With r²SCAN, we obtain for ordered Sc₀.₁₂₅Al₀.₈₇₅N (Cm) a volume of 10.9 Å³/atom. With r²SCAN, we obtain for Hf₄TaC₄ (I4/m) (remark: the magnetic order is undecided) a largest atomic moment of 0.11 μB, a magnetisation of 0.03 T, a size of the spin polarisation at Fermi level of 6 % and a lead of parallel spins over the best other order of 4 meV per magnetic atom. With optB86b-vdW, we obtain for ordered CaPd₂Sn₀.₅Ge₁.₅ (C222) a density of states within about 0.4 eV of the Fermi level of 0.469 states/eV per atom. Calculations on Al₂NbVO₈ (F-43m) ((1+1) SL) with BLYP (remark: doubtful) yield a mean electron mass of 6.63 m_e.